formula & space group & functional & remark & result \\
\hline
SrMg$_2$PAs & #156 & DFT-PBEsol & - & unit-cell volume 118.2 Å³; number of formula units Z 1 \\
MgCd$_2$CoO$_4$ & #160 & PET-OMat-S (machine-learned potential) & not the ground state & unit-cell volume (hexagonal axes) 349.4 Å³; number of formula units Z 3 \\